DFT results

With r²SCAN+rVV10 shifted to the HSE06 gap, we obtain for CuI2Br4 in P1 a refractive index at long wavelengths of 3.82, an electronic permittivity of 14.6, a birefringence at long wavelengths of 3.361, a birefringence at 589 nm of 4.973 and an onset of direct absorption at 1 per μm of 1.11 eV. With r²SCAN+rVV10, we obtain for a-GeTeSe (atomic ratio Ge:Te:Se = 27:40:33) (remark: a learned potential made the glass) a density of 4.875 g/cm³, a Young's modulus of 19.121 GPa, a mean coordination of 2.577, a mean bond length of 2.537 Å and a formation energy of -0.058 eV/atom. With r²SCAN+rVV10, we obtain for Bi3Se2S2 in C2/m an elastic constant (C44) of 8.1 GPa, an elastic constant (C55) of 17.8 GPa, an elastic constant (C66) of 4.0 GPa, an elastic constant (C15) of 2.3 GPa, an elastic constant (C25) of 7.7 GPa and an elastic constant (C35) of 9.9 GPa. Calculations on TiMgF6 in R-3 with HSE06 (remark: relaxed again into space group Fm-3m, with a volume 8% larger than its try's, with a line 84% as strong at 296 cm⁻¹) yield a frequency of the strongest Raman line in HSE06 of 685 cm⁻¹. Calculations on Y2LaSb3 in Immm with r²SCAN+rVV10 yield a plasma frequency of 1.78 eV, a rms Fermi velocity of 6.04 ×10⁵ m/s, a resistivity times mean free path of 95.6 ×10⁻¹⁶ Ω m², a lowest plasma frequency of 1.77 eV, a highest plasma frequency of 1.80 eV and a resistivity times mean free path along best axis of 93.3 ×10⁻¹⁶ Ω m². Calculations on AlN (10-10) [P63mc] covered by SiO2 (001) [I-42d] with r²SCAN+rVV10 yield a work of separation of 1.87 J/m², a shortest distance across of 1.71 Å and an interface dipole of 2.02 eV. With TM, we obtain for SnTaHfSe6 in Cm (remark: doubtful: it includes the strain energy of another functional's geometry) a formation energy of -0.8 eV per atom. With r²SCAN, we obtain for La6CuAl in I4/mmm an electrons per atom (filled shells, Al 3p) of 2.0 and a band centre from the Fermi level (filled shells, Al 3p) of -1.38 eV. Calculations on orthorhombic Pb2Sb2O7 in Ima2 with r²SCAN yield an electrons per atom (filled shells, Sb 5p) of 1.1, a band centre from the valence band top (filled shells, Sb 5p) of -5.33 eV, an electrons per atom (filled shells, O 2p) of 5.0 and a band centre from the valence band top (filled shells, O 2p) of -2.98 eV. Calculations on C2H5N2Cl in Cmc21 with HSE06 yield a calculated band gap of 6.3 eV. Calculations on Pd5Sr2As4 in Fmmm with r²SCAN yield an electrons per atom (filled shells, Pd 4d) of 9.3, a band centre from the Fermi level (filled shells, Pd 4d) of -3.32 eV, an electrons per atom (filled shells, As 4s) of 1.7, a band centre from the Fermi level (filled shells, As 4s) of -11.53 eV, an electrons per atom (filled shells, As 4p) of 3.8 and a band centre from the Fermi level (filled shells, As 4p) of -3.69 eV. Calculations on ReV4 in R-3m with r²SCAN yield an absorption of a small sphere in water (400 to 700 nm) of 10 μm²/μm³ and an absorption of a small sphere in water (700 to 1350 nm) of 4.5 μm²/μm³. Calculations on La8CoNiRh2 in Cmmm with r²SCAN yield a nearest neighbours (La–Co) of 2.68 Å, a nearest neighbours (La–Ni) of 2.77 Å and a nearest neighbours (La–Rh) of 2.80 Å. Calculations on vacancy-ordered double perovskite SnRb2Br6 in Fm-3m with r²SCAN+rVV10 yield an energy above hull of 0.0 meV/atom, a cohesive energy of 2.96 eV/atom, a density of 4.30 g/cm³ and a formation energy with spin-orbit coupling of -1.395 eV/atom. With r²SCAN+rVV10, we obtain for TiO2 (110) [P42/mnm] covered by Ba2ZrO4 (110) [I4/mmm], coincidence cell 2 a work of separation of 1.58 J/m², a shortest distance across of 1.80 Å and an interface dipole of -1.46 eV. With PET-OMat-S (machine-learned potential), we obtain for BiAg2AsO6 in C2 a volume of 14 Å³ per atom. Calculations on MnMg2IBr5 in Cm (alternating spin-up and spin-down (010) planes) with r²SCAN yield a largest spin moment on one atom of 4.594 μB. Calculations on Hg2KO2I in P6222 with HSE06 yield a calculated band gap of 2.9 eV. Calculations on the (10-11) surface of Sn3GaZr5 in P63/mcm (a half layer of Zr2Ga termination above Sn) with r²SCAN yield an outer atoms move out from slab middle (Zr) of -0.30 Å and an outer atoms move out from slab middle (Ga) of 0.13 Å. With r²SCAN+rVV10, we obtain for the (0 0 1) surface of ZrLa2O5 in Pnma a surface energy of 1.1 J/m². Calculations on PdDyGe in Imm2 with r²SCAN (remark: metallic, and in good metals electrons carry most of the heat) yield a bulk over shear modulus of 2.14, a longitudinal sound speed of 4.24 km/s, a transverse sound speed of 2.27 km/s, a mean sound speed of 2.54 km/s, a Debye temperature of 282 K and a minimum lattice thermal conductivity of 0.68 W/(m K). Calculations on AuMoZrHf in F-43m with HSE06 (remark: without LO-TO splitting) yield a highest zone-center phonon of 188 cm⁻¹. With r²SCAN+rVV10, we obtain for the (10-11) surface of Co2Pr2I in P63/mmc (Pr termination above Co, Co, Pr and I) a work function of 3.0 eV. Calculations on BaSb2F12 in P-1 with GW (G0W0@r²SCAN) yield a calculated least direct gap of 9.89 eV, a quasiparticle weight at valence top of 0.80, a quasiparticle weight at conduction bottom of 0.87, a calculated band gap with spin-orbit coupling of 9.89 eV and a calculated least direct gap with spin-orbit coupling of 9.89 eV.